Q: What does r²SCAN give for B4 Ta1 Ti2 (Immm, No. 71)?
A: The density of states at the Fermi energy is 0.28 per eV per atom.

Task: estimate the r2SCAN + SOC result for As1 Ir1 P1 (P21/c, No. 14) (remark: The undoped crystal's own electrons and holes change the coefficient by 10 μV/K or more up to 10¹⁸ per cm³ at 900 K, and the second set's often at heavier doping and lower temperature too. Those values hang on the gap, and on giving electrons and holes the same relaxation time. r2SCAN usually makes a gap too narrow. HSE06 gives these bands a gap of 1.30 eV).
Answer: relaxation-time-normalized electrical conductivity of the undoped crystal along its most conductive axis at 600 K 0.0011 ×10¹⁸ per Ω m s, relaxation-time-normalized electrical conductivity of the undoped crystal along its most conductive axis at 900 K 0.040 ×10¹⁸ per Ω m s, intrinsic conductivity per relaxation time σ/τ at 600 K along the second most conductive axis 0.00089 ×10¹⁸ per Ω m s, intrinsic conductivity per relaxation time σ/τ at 900 K along the second most conductive axis 0.033 ×10¹⁸ per Ω m s, undoped σ/τ along the least conducting axis at 600 K 0.00053 ×10¹⁸ per Ω m s and undoped σ/τ along the least conducting axis at 900 K 0.021 ×10¹⁸ per Ω m s